r2SCAN meta-GGA gives orthorhombic MgScInS₄ (magnesium scandium indium sulfide) (space group #74) a unit cell volume of 611.8 Å³ and a number of formula units Z of 4. r2SCAN meta-GGA predicts that hexagonal intermetallic TaIrNi (space group #194) has a unit cell volume of 83.69 Å³ and a number of formula units Z of 2. r2SCAN meta-GGA gives orthorhombic BiMgPSn (space group #24) a unit cell volume of 485.2 Å³ and a number of formula units Z of 4. HSE06 hybrid DFT predicts that rhombohedral NSSc₂ (space group #166) has a unit cell volume (hexagonal axes) of 170.2 Å³ and a number of atoms in the cell of 12.